Compound & Case & Method & Remark & Result \\
\hline
a-Si₀.₄N₀.₄O₀.₂ & point defect C_O, mean over sites, Fermi level at the valence band's top, against graphite and O2 molecules & DFT (r2SCAN) & the same calculation in HSE06 failed its lab check in oxides; a learned potential made the glass & E_f (q = +2) 7.64 eV; E_f (q = +1) 7.39 eV; E_f (q = 0) 7.97 eV; E_f (q = -1) 9.44 eV; E_f (q = -2) 11.93 eV \\
a-O₀.₆₆₆₇Ti₀.₃₃₃₃ & point defect V_Ti, mean over sites, Fermi level at the valence band's top, against ω-Ti & DFT (r2SCAN) & the same calculation in HSE06 failed its lab check; a learned potential made the glass & E_f (q = -2) 13.89 eV; E_f (q = -3) 15.66 eV; E_f (q = -4) 16.42 eV \\
a-O₀.₆₆₆₇Ge₀.₃₃₃₃ & point defect H_O, mean over sites, Fermi level at the valence band's top, against H2 molecules and O2 molecules & DFT (r2SCAN) & the same calculation in HSE06 failed its lab check; a learned potential made the glass & E_f (q = +1) 1.09 eV; E_f (q = 0) 3.91 eV; E_f (q = -1) 6.88 eV \\
a-O₀.₆₃₆₄Zr₀.₁₈₁₈Al₀.₁₈₁₈ & point defect Hᵢ, mean over sites, Fermi level at the valence band's top, against H2 molecules & hybrid DFT (HSE06) & this method failed its lab check; a learned potential made the glass & E_f (q = +1) -3.15 eV; E_f (q = -1) 4.29 eV \\